TiNbSb (Pnma) by r2SCAN -> magnitude of the Nb quadrupole coupling constant 46.6 MHz, highest zero-field quadrupole resonance frequency of the Nb nuclei 7.43 MHz, EFG V_zz (Sb) 5.79 ×10²¹ V/m², EFG asymmetry (Sb) 0.88, magnitude of the Sb quadrupole coupling constant 76.0 MHz, highest zero-field quadrupole resonance frequency of the Sb nuclei 20.5 MHz
Ba2Cu2ZrS5 (C2/m) by r2SCAN -> magnitude of the Cu quadrupole coupling constant 10.4 MHz, highest zero-field quadrupole resonance frequency of the Cu nuclei 5.25 MHz, EFG V_zz (Zr) -8.02 ×10²¹ V/m², EFG asymmetry (Zr) 0.49, magnitude of the Zr quadrupole coupling constant 34.1 MHz, highest zero-field quadrupole resonance frequency of the Zr nuclei 9.82 MHz
K2YPuO6 (Fm-3m) by r2SCAN+U -> magnitude of the O quadrupole coupling constant 3.00 MHz, highest zero-field quadrupole resonance frequency of the O nuclei 0.901 MHz
Mg2TiGa (P4/mmm) by r2SCAN -> magnitude of the Ti quadrupole coupling constant 7.01 MHz, highest zero-field quadrupole resonance frequency of the Ti nuclei 1.50 MHz, EFG V_zz (Ga) 6.68 ×10²¹ V/m², EFG asymmetry (Ga) 0.00, magnitude of the Ga quadrupole coupling constant 27.6 MHz, highest zero-field quadrupole resonance frequency of the Ga nuclei 13.8 MHz
Rb4CaCl6 (R-3c) by r2SCAN+rVV10 -> magnitude of the Cl quadrupole coupling constant 3.37 MHz, highest zero-field quadrupole resonance frequency of the Cl nuclei 1.82 MHz
LiSbS2 (R-3) by r2SCAN -> magnitude of the Sb quadrupole coupling constant 350 MHz, highest zero-field quadrupole resonance frequency of the Sb nuclei 102 MHz
Ca2Pt7GaAs3 (I-4m2) by r2SCAN -> magnitude of the Ga quadrupole coupling constant 2.75 MHz, highest zero-field quadrupole resonance frequency of the Ga nuclei 1.38 MHz
La(OH)2I (P2_1/m) by r2SCAN -> magnitude of the I quadrupole coupling constant 223 MHz, highest zero-field quadrupole resonance frequency of the I nuclei 66.2 MHz